V<sub>4</sub>N in Pm-3m, +0.5% (110) biaxial strain by PBEsol+DMFT => largest long-lived d-shell local moment in the paramagnetic state 0.462 μ_B, largest instantaneous d-shell magnetic moment 2.020 μ_B, quasi-particle mass in units of the bare band mass 1.413
TiTa<sub>2</sub>NbC<sub>4</sub> in P4/mmm by PBEsol+DMFT => largest long-lived d-shell local moment in the paramagnetic state 0.051 μ_B, largest instantaneous d-shell magnetic moment 1.652 μ_B, quasi-particle mass in units of the bare band mass 1.039
Co<sub>2</sub>B in I4/mcm, substitutional palladium impurity at the cobalt site, 1/16 substitution by PBEsol+DMFT => largest long-lived d-shell local moment in the paramagnetic state 0.538 μ_B, largest instantaneous d-shell magnetic moment 1.516 μ_B
Ca<sub>2</sub>MnS<sub>3</sub> in C2/m, pressurized to 2 GPa by PBEsol+DMFT => largest long-lived d-shell local moment in the paramagnetic state 4.779 μ_B, largest instantaneous d-shell magnetic moment 4.801 μ_B